Computed values

compound & space group & case & method & change in total cell magnetization due to one vacancy [μ_B] \\
\hline
Cu3Nb2O8 & P-1, no. 2 & neutral vacancy on the O sublattice & DFT-r2SCAN & 2 \\
Ca5Ge3O11 & P-1, no. 2 & neutral vacancy on the O sublattice & DFT-r2SCAN & 0.00 \\
Cd2HgRb2Te4 & I222, no. 23 & neutral vacancy on the Cd sublattice & r2SCAN+rVV10 & 0.00 \\
NiPt3W2 & C2/m, no. 12 & neutral vacancy on the Ni sublattice & DFT-r2SCAN & -2.5 \\